Computed values

Calculations on CsNbCl3 (P63/mmc) with PBEsol+DMFT yield a largest long-lived d-shell local moment in the paramagnetic state of 0.413 μB, a largest instantaneous d-electron local moment of 1.672 μB and a m*/m$_{band}$ of 1.413.

Calculations on CaCrO$_{3}$ (C2/c, monoclinic) with r2SCAN+U yield an energy above the hull (EAH) of 56 meV per atom and a density ρ of 4.44 g cm⁻³.

Calculations on Pd$_{5}$Au$_{3}$ (Cmmm, orthorhombic) with HSE06, intrinsic part, bands filled at 300 K yield a spin-Hall conductivity (SHC) at the HSE06 level of 595 ħ/e S/cm and a collinear spin Hall conductivity from HSE06 with spins parallel to the spin current of 146 ħ/e S/cm.

Calculations on substitutional oxygen on the phosphorus site (OP) in Sr$_{3}$ScP$_{3}$ (P2$_{1}$/c, monoclinic) (crystallographic site 4e, x/a = 0.38, y/b = 0.08, z/c = 0.66) with r2SCAN+rVV10 with HSE06 band edges yield an unpaired electron count at charge +1 of 0.00 and an unpaired electron count at charge 0 of 1.

Calculations on Ba$_{3}$BiO$_{3}$Cl$_{3}$ (Pnma, orthorhombic) with r2SCAN+rVV10 yield a formation energy of -2.69 eV/atom.

With r2SCAN+D3(BJ), we obtain for HgF (P6$_{3}$mc, hexagonal) a density ρ of 10.64 g cm⁻³, an average nearest-neighbor distance of 2.417 angstrom, an a-axis length of 3.108 angstrom, a c lattice constant of 8.193 angstrom and a shortest Hg nearest-neighbor distance of 2.417 angstrom. Measurements on HgF (I4/mmm) find a density of 8.73 g/cm³ (288 K).

With HSE06 with spin–orbit coupling, we obtain for electron carriers in Ba$_{3}$(BO$_{3}$)$_{2}$ (R$\bar{3}$c, rhombohedral) a Seebeck coefficient S at room temperature and doping concentration 1e+18 cm⁻³ of -398 uV/K, a Seebeck coefficient S at room temperature and doping concentration 1e+19 cm⁻³ of -208 uV/K, a Seebeck coefficient S at room temperature and doping concentration 1e+20 cm⁻³ of -78 uV/K and a Seebeck coefficient S at room temperature and doping concentration 1e+21 cm⁻³ of -77 uV/K.

With DFT-r2SCAN, we obtain for Se substituting for Bi in rhombohedral BiAlO3 (R3c) (1 in 8) a total magnetization of the cell of 0.999 μB and a largest local spin magnetic moment μ$_{spin}$ of 0.425 μB.

With r2SCAN+rVV10, we obtain for Li3VO4 (Pmn21) a modulus of elasticity in shear of 36 GPa and a Young's modulus of 93 GPa.

With DFT-r2SCAN, we obtain for Ca$_{2}$Pt$_{7}$Al$_{12}$ (P$\bar{6}$, hexagonal) a ħω_p of 3.75 eV, a v$_{F}$,rms of 5.20 ×10⁵ m/s, a ρλ of 19.6 ×10⁻¹⁶ Ω m², a lowest free-carrier plasma energy of 2.51 eV, a maximum plasma energy ħω_p of 5.44 eV and a ρλ product along the best axis of 10.2 ×10⁻¹⁶ Ω m².

Calculations on CuHg(SeO$_{3}$)$_{2}$ (P2$_{1}$/c, monoclinic) with r2SCAN+U yield an O 2p orbital occupancy per atom of 4.9 and a normalized first moment of the occupied O 2p projected density of states about the VBM of -2.85 eV.

With r2SCAN+U, we obtain for CaMnIn4O8 (R3m) a Mn quadrupolar coupling magnitude of 9.00 MHz and a highest Mn NQR frequency of 2.69 MHz.